Calculated properties

VNiGa (#187), (11-20) facet, d_slab = 10.1 Å by DFT (PBEsol) → calculated electronic band gap 0.00 eV
V2O5 (vanadia) (#2) by HSE06+D3(BJ) → calculated electronic band gap 3.56 eV [experiment: V2O5 (Pmmn): band gap 2.2 eV]
Cs2PaBr5F (#107) by HSE06 hybrid DFT → calculated electronic band gap 3.32 eV
Na2CrPuSe4 (#10) by HSE06 hybrid DFT → calculated electronic band gap 0.33 eV
delta-yttrium sesquisulfide by HSE06 hybrid DFT → calculated electronic band gap 2.39 eV [experiment: band gap 2.58 eV (monoclinic)]
CoAu2CuSn2 (#71), [100] axis strained uniaxially by -0.75% by HSE06 hybrid DFT (remark: not the ground state) → calculated electronic band gap 0.00 eV
SrInAlS4 (#63) by HSE06 hybrid DFT → calculated electronic band gap 2.59 eV
C15H14O5 (P21) by r2SCAN+rVV10 → calculated electronic band gap 3.27 eV
Na4Np3PuS8 (#166) by r2SCAN meta-GGA → calculated electronic band gap 0.46 eV
InGa2As3 (C2/m) by HSE06 hybrid DFT → calculated electronic band gap 0.65 eV
Ca2Ag6AlGa3 (#187) by DFT (PBEsol) → calculated electronic band gap 0.00 eV
C30H20OTe (#2) by HISS+SOC → calculated electronic band gap 2.11 eV
NiAg2In3 (P3m1) by SCAN → calculated electronic band gap 0.00 eV
La2ZnSnS5 (#36) by r2SCAN meta-GGA → calculated electronic band gap 0.80 eV
P2Te2O7 (#12) by DFT (PBEsol) → calculated electronic band gap 1.34 eV
Ga2S3 (Cm), +1.6% uniaxial strain along [001] by DFT-LDA → calculated electronic band gap 1.16 eV [experiment: unstrained Ga2S3 (Cc): band gap 2.8 eV]